With anisotropic Eliashberg theory in PBEsol, we obtain for TiNb3 [Immm] a superconducting critical temperature Tc (anisotropic Migdal–Eliashberg) of 17.3 K. Experiment gives Nb0.75Ti0.25 (alloy, bcc, Im-3m) a superconducting temperature of 10 K.